K₂HgSnSe₄ (potassium mercury tin selenide) in I4̄2m by perturbation theory for the dielectric response (r2SCAN) → clamped-ion dielectric constant ε∞ for polaron modeling 5.95
Na₂TlInBr₄ (sodium thallium indium bromide) in Amm2 by perturbation theory for the dielectric response (r2SCAN) → clamped-ion dielectric constant ε∞ for polaron modeling 4.53